Calculated properties

formula & space group & case & theory & remark & formation energy (EF = Eg/2) [eV] \\
\hline
BaSr3F8 & Pm-3m & Tb on Sr's site, in the growth that favours it most & r²SCAN with HSE06 band edges & further charges may be stable & -2.61 \\
silicon (Si) & - & Mo at an interstitial site (Mo_i), at the allowed chemical potentials that minimize its formation energy & r²SCAN with HSE06 band edges & - & 3.71 \\
MgZnS2 & P-4m2, tetragonal & S on the Zn site (S_Zn), at the allowed chemical potentials that minimize its formation energy & r²SCAN with HSE06 band edges & - & 2.18 \\
RhSbP & P21/c, monoclinic & C replacing P (C_P), at the allowed chemical potentials that minimize its formation energy & r²SCAN with HSE06 band edges & - & 3.39 \\
GaAl2As3 & Cc, monoclinic & As on the Ga site (As_Ga), at the allowed chemical potentials that minimize its formation energy & r²SCAN with HSE06 band edges & - & 1.66 \\
kesterite Ag2ZnSiSe4 & - & Li replacing Zn (Li_Zn), at the allowed chemical potentials that minimize its formation energy & r²SCAN with HSE06 band edges & - & -0.03 \\
hexagonal strontium aluminate & P63, hexagonal & Mg replacing Al (Mg_Al), 6c site at fractional coordinates (0.02, 0.34, 0.7), growth optimized for forming this defect & r²SCAN with HSE06 band edges & - & 0.90 \\
Cs2RbGe2Br7 & C2/m, monoclinic & Fe replacing Ge (Fe_Ge), in equilibrium with the host's decomposition products & r²SCAN+rVV10 with HSE06 band edges & - & 0.14 \\